First-principles data

## Ca2N2(CN2) [C2/m]
r²SCAN results
volume of the unit cell: 191.9 Å³
number of atoms in the cell: 14

## Sb(BF4)F4 [P21/c]
r²SCAN results
volume of the unit cell (40 atoms): 596.4 Å³

## VRu4Si3 [P4/mmm]
GGA-PBEsol results
volume of the conventional unit cell: 99.96 Å³
number of formula units Z: 1

## Sb2Bi2Se3Te3 [Cm]
HSE06+D3 results
unit cell volume: 611.4 Å³
number of atoms in the cell: 20
volume per atom: 30.57 Å³

## Cu2MgHfS4 [P-3m1]
GGA-PBEsol results
unit-cell volume: 160.2 Å³
number of atoms in the cell: 8

## TiLaO3 [R-3]
GGA-PBE results
conventional cell volume (hexagonal axes): 418.7 Å³
number of atoms in the cell: 30
volume per atom: 13.96 Å³

## K2SBr5Cl [I4mm]
WC results
conventional cell volume: 517.6 Å³
number of atoms in the cell: 18

## ThB6 [Pm-3m]
SevenNet-0 (machine-learned potential) results
cell volume: 69.41 Å³
number of atoms in the cell: 7

## MgLi2SiSe4 [Pmn21]
GGA-PBEsol results
volume of the conventional unit cell: 372.0 Å³
number of formula units Z: 2

## Sr2IBrF2 [P4mm]
r²SCAN+rVV10 results
unit cell volume (Z = 1): 143.0 Å³
volume per atom: 23.84 Å³

## In3GaAsP3 [Pmm2]
AM05 results
cell volume V (8 atoms): 201.9 Å³

## Cr3Si4As2 [C222]
PET-OMat-S (machine-learned potential) results
unit cell volume (Z = 2): 233.2 Å³

## Si5Ge6C [Pm]
GFN1-xTB (tight binding) results
cell volume V: 255.8 Å³
number of formula units Z: 1

## In2Ga4AsN5 [Cm]
PET-OMat-S (machine-learned potential) results
cell volume V (Z = 2): 356.1 Å³

## Pt3LiPd [Cm]
GGA-PBEsol results
cell volume: 143.7 Å³
number of atoms in the cell: 10

## CsSc2Zr4N7 [P-6m2]
r²SCAN+rVV10 results
conventional cell volume: 186.5 Å³
number of formula units Z: 1

## KGe2Se4 [Cm]
r²SCAN+rVV10 results
volume of the unit cell (28 atoms): 803.3 Å³

## Cs10MoAs14O3SI2 [P1]
r²SCAN+rVV10 results
unit-cell volume: 1128 Å³
number of atoms in the cell: 31
volume per atom: 36.40 Å³

## In3P2As [P3m1]
PET-OMAD-S (machine-learned potential) results
unit cell volume: 158.0 Å³
number of formula units Z: 1

## NbTa5 [Cmmm]
HSE results
unit cell volume (12 atoms): 216.8 Å³

## Rh5Sn7 [I4mm]
r²SCAN results
conventional cell volume: 472.6 Å³
number of atoms in the cell: 24
volume per atom: 19.69 Å³

## C49-titanium disilicide
DFT-LDA results
cell volume: 163.7 Å³
number of atoms in the cell: 12

## fcc Ir [Fm-3m]
GGA-PBEsol results
cell volume V: 56.33 Å³
number of atoms in the cell: 4
volume per atom: 14.08 Å³

## Sr3BN3 [P4/mmm]
WC results
unit cell volume: 119.9 Å³
number of formula units Z: 1
volume per atom: 17.14 Å³